Calculated properties

MnCr$_2$S$_4$ in C2/m
functional: r2SCAN
distance to the convex hull: 32 meV/atom
crystal binding energy relative to isolated atoms: 4.22 eV/atom
mass per unit volume: 3.91 g/cm³